Computed values

formula  space group  functional  result
YMnGa₃  P4/mmm, tetragonal  DFT (PBE)  cell volume V 269.4 Å³; number of atoms in the cell 15
Cs₂NaAgCl₆  Fm-3m, cubic  r²SCAN+rVV10  cell volume V (40 atoms) 1121 Å³; volume per atom 28.03 Å³